Calculated properties

Formula  Symmetry  Theory  Remark  Result
Nb2WRe5N12 (niobium tungsten rhenium nitride)  P321, trigonal  GGA-PBEsol  -  net moment 2.81 μB/formula unit
LiMnO2 (lithium manganese(III) oxide)  P2_1/c, monoclinic  r2SCAN+U  -  magnetic moment 0.00 μB/formula unit
GdRh3B2 (gadolinium rhodium boride)  P6/mmm, hexagonal  r²SCAN  -  total magnetic moment per formula unit 7.28 μB
K3Ce2PaTe6 (potassium cerium protactinium telluride)  C2/m, monoclinic  r2SCAN+rVV10  -  magnetic moment per formula unit 4.00 μB
Al2SiB2  P6_3mc, hexagonal  r²SCAN  -  total spin moment per formula unit 0.00 μB
intermetallic Mg4La2NdAg4  Immm, orthorhombic  GGA-PBEsol  another spin order may be lower  magnetic moment 3.92 μB per formula unit
intermetallic NiAuBi3  P2_1/m, monoclinic  r2SCAN+rVV10  -  total magnetic moment 0.00 μB/formula unit
Mg4Te3Se  P-4m2, tetragonal  r2SCAN+rVV10  -  magnetic moment 0.00 μB per formula unit
Ba2DySbS6  Fm-3m  GGA-PBEsol  another spin order may be lower  magnetic moment per formula unit 5.01 μB
Ca3PBr3  Pm-3m, cubic  r2SCAN+rVV10  -  magnetic moment per formula unit 0.00 μB
MgCr2O4 (magnesium chromite)  Fd-3m, cubic  PBE+U  not the ground state  total magnetic moment per formula unit 6.00 μB
Y2Co14Ga3  R3m  r²SCAN  -  total spin moment 22.66 μB/formula unit
RbPuF6 (rubidium plutonium fluoride)  R-3, rhombohedral  r2SCAN+U  -  total magnetic moment per formula unit 3.00 μB
TlAsO3  R-3, rhombohedral  r2SCAN+rVV10  -  net magnetic moment 0.00 μB/formula unit
intermetallic Fe2CoNi  Imm2, orthorhombic  GGA-PBE  another spin order may be lower  net magnetic moment 7.25 μB/formula unit
intermetallic NaPdSn  Pnma, orthorhombic  r²SCAN  -  total magnetic moment 0.00 μB per formula unit
intermetallic Sc5Mg4Rh  P4/mmm, tetragonal  r²SCAN  -  net magnetic moment 0.42 μB per formula unit
PtAuSe3 (platinum gold selenide)  C2/m, monoclinic  r2SCAN+rVV10  -  total magnetic moment 0.00 μB per formula unit
CdF2  P42/mnm  HSE  -  magnetic moment per formula unit 0.00 μB
TaCo2Ni  I-4m2  rev-vdW-DF2  -  net moment 1.54 μB/formula unit
Sr3Sc2P4 (strontium scandium phosphide)  C2/c, monoclinic  r²SCAN  -  total magnetic moment 0.00 μB per formula unit
CoPd5Pb2Bi2Se4  C2, monoclinic  GGA-PBEsol  the magnetic order is undecided  net magnetic moment 0.00 μB/formula unit
Mg4TiAg5  P4/mmm  r2SCAN+SOC  another spin order may be lower  magnetic moment 1.13 μB per formula unit
intermetallic Li4Pd3  I4/mmm, tetragonal  r²SCAN  -  net moment 0.00 μB/formula unit